Calculated properties

compound & symmetry & functional & result \\
\hline
BNbC2 & P63mc & DFT-PBE & conventional cell volume 83.18 Å³; number of atoms in the cell 8 \\
CoCu3 & Pmmm & DFT-PBE & unit-cell volume 46.67 Å³; number of formula units Z 1 \\
AgAl & I41/amd & DFT-PBEsol & cell volume V 130.0 Å³; number of atoms in the cell 8 \\
TbBiCl6 & C2 & r2SCAN+rVV10 & conventional cell volume (16 atoms) 488.6 Å³; volume per atom 30.54 Å³ \\
half-Heusler ErAuSn & - & DFT-PBEsol & unit cell volume 295.5 Å³; number of atoms in the cell 12 \\
Sn3SeS2 & Cmc21 & DFT (r2SCAN) & conventional cell volume 643.0 Å³; number of atoms in the cell 24; volume per atom 26.79 Å³ \\
MoPt6Pd & P4/mmm & HSE12s & cell volume V (8 atoms) 119.5 Å³ \\
TaNbN2 & Ama2 & DFT-PBE & cell volume (32 atoms) 350.0 Å³ \\